HgCrIO₆ in P312 by DFT (r2SCAN) -> mean atomic spin moment of chromium including its induced spin density 3 μB